Computed values

With r2SCAN+rVV10, we obtain for CaGeS$_2$ in P2$_1$/m, No. 11 an unsigned quadrupole coupling constant (QCC) of Ge of 35.0 MHz and a max. NQR freq. (Ge) of 5.78 MHz.
Calculations on La$_2$Pd$_4$GaAl in P$\bar{3}$m1, No. 164 with DFT-r2SCAN yield an unsigned quadrupole coupling constant (QCC) of Ga of 41.1 MHz, a max. NQR freq. (Ga) of 20.6 MHz, a principal EFG component V$_{zz}$ at the Al site of 3.44 ×10²¹ V/m², an EFG asymmetry (Al) of 0.00, an unsigned quadrupole coupling constant (QCC) of Al of 12.2 MHz and a max. NQR freq. (Al) of 3.65 MHz.
With DFT-r2SCAN, we obtain for Ca$_2$Pd$_3$Ag in P6$_3$/mmc, No. 194 an unsigned quadrupole coupling constant (QCC) of Pd of 166 MHz, a max. NQR freq. (Pd) of 49.6 MHz, a principal EFG component V$_{zz}$ at the Ag site of -11.5 ×10²¹ V/m² and an EFG asymmetry (Ag) of 0.00.
Calculations on BaCaAu$_5$Si$_2$ in P4/mmm, No. 123 with DFT-r2SCAN yield an unsigned quadrupole coupling constant (QCC) of Ca of 0.908 MHz, a max. NQR freq. (Ca) of 0.194 MHz and an EFG asymmetry (Si) of 0.00.
With DFT-r2SCAN, we obtain for BaAuGe in P63/mmc an unsigned quadrupole coupling constant (QCC) of Ge of 32.1 MHz and a max. NQR freq. (Ge) of 5.35 MHz.
With DFT-r2SCAN, we obtain for Ti5Ge2Sb in I4/mcm an unsigned quadrupole coupling constant (QCC) of Sb of 83.6 MHz and a max. NQR freq. (Sb) of 25.1 MHz.
With DFT-r2SCAN, we obtain for MgCrV3S8 in R3m an unsigned quadrupole coupling constant (QCC) of Cr of 0.388 MHz, a max. NQR freq. (Cr) of 0.194 MHz, a principal EFG component V$_{zz}$ at the V site of -1.42 ×10²¹ V/m², an EFG asymmetry (V) of 0.79, an unsigned quadrupole coupling constant (QCC) of V of 1.79 MHz and a max. NQR freq. (V) of 0.358 MHz.
Calculations on MgZnAl$_2$ in I$\bar{4}$m2, No. 119 with DFT-r2SCAN yield an unsigned quadrupole coupling constant (QCC) of Zn of 1.30 MHz and a max. NQR freq. (Zn) of 0.391 MHz.
Calculations on NH$_4$Gd(C$_2$O$_4$)$_2$·H$_2$O in P2/c, No. 13 with r2SCAN+rVV10 yield an unsigned quadrupole coupling constant (QCC) of Gd of 120 MHz and a max. NQR freq. (Gd) of 63.5 MHz.
Calculations on Ca$_3$In in P6$_3$/mmc, No. 194 with DFT-r2SCAN yield an unsigned quadrupole coupling constant (QCC) of In of 90.6 MHz and a max. NQR freq. (In) of 15.1 MHz.
With DFT-r2SCAN, we obtain for HfZr$_4$N$_5$ in I4/m, No. 87 an unsigned quadrupole coupling constant (QCC) of Zr of 6.01 MHz and a max. NQR freq. (Zr) of 1.76 MHz.
With DFT-r2SCAN, we obtain for BiPtAlO$_6$ in P$\bar{3}$1c, No. 163 an unsigned quadrupole coupling constant (QCC) of Al of 1.22 MHz, a max. NQR freq. (Al) of 0.367 MHz, a principal EFG component V$_{zz}$ at the O site of -13.5 ×10²¹ V/m², an EFG asymmetry (O) of 0.84, an unsigned quadrupole coupling constant (QCC) of O of 8.34 MHz and a max. NQR freq. (O) of 2.26 MHz.